Simulation summary

| compound | symmetry | system | functional | μ_loc (topmost Gd atoms) [μB] |
|---|---|---|---|---|
| GdPS | Pnma, #62 | (001) facet, S-terminated, with S and Gd beneath | r2SCAN meta-GGA | 6.98 |